ordered Ba$_{0.8}$Sr$_{0.2}$O (R-3m) | HSE06 | calculated band gap: 3.50 eV
Ce3Mg2Pt3Ga (Amm2) | r2SCAN | 4s orbital population per Ga atom (occupied states): 1.3 | Ga 4s-band center vs. E$_{F}$ (occupied states): -6.39 eV | 4p orbital population per Ga atom (occupied states): 2.2 | Ga 4p-band center vs. E$_{F}$ (occupied states): -2.64 eV
Pt4SnSb3 (Pmm2) | r2SCAN | reflectance at a wavelength of 450 nm: 59 % | reflectance at a wavelength of 550 nm: 66 % | reflectance at a wavelength of 633 nm: 66 % | reflectance at a wavelength of 650 nm: 66 %
GaMnTlF$_{6}$ (P312) | r²SCAN+U shifted to the HSE06 gap | threshold energy for direct absorption of 1 per micrometer: 5.63 eV | calculated optical absorption onset relative to E$_{g}$: 0.59 eV | threshold energy for direct absorption of 10 per micrometer: 6.73 eV | direct absorption coefficient at 589 nm: 0.00 per μm | ideal solar cell efficiency for a 0.5 μm thick absorber with direct absorption only: 0.0 %
Cu$_{3}$Se$_{2}$O$_{6}$Br$_{2}$ (C2/m) | r²SCAN+U+rVV10 | max. atomic-sphere spin moment m$_{s}$: 0.66 Bohr magnetons
bismuth oxysulphide (C2/c) | HSE06 | calculated band gap: 2.14 eV
NbTa$_{4}$Hf$_{3}$C$_{8}$ (P2/m) | r2SCAN | DOS within ~0.4 eV of E$_{F}$: 0.263 states/eV per atom
Ga$_{2}$Ag$_{8}$Mg (C2/m) | r2SCAN | magnitude of C$_{Q}$(Ga): 9.42 MHz | frequency of the uppermost Ga NQR line: 4.79 MHz
lithium hexafluoroarsenate(V) (R-3) | r²SCAN+rVV10 | D$_{calc}$: 3.70 g/cc | formation energy ΔE$_{cp}$ relative to the most competing phases: -141 meV atom⁻¹ | cohesion energy: 3.88 eV per atom
olivine dimagnesium silicate, r2SCAN-optimized structure | HSE06 with spin-orbit coupling | calculated band gap: 6.69 eV [experiment: band gap = 8.7 eV (forsterite, 300 K, normal-incidence specular reflectance)]
In$_{2}$CuSc (I4/mmm) | r2SCAN | shear modulus: 44 GPa | elastic modulus (E): 111 GPa
RhNbGe (F-43m), uniaxial strain ε = +1.5% along [110] | revM11 | calculated min. direct gap: 6.258 eV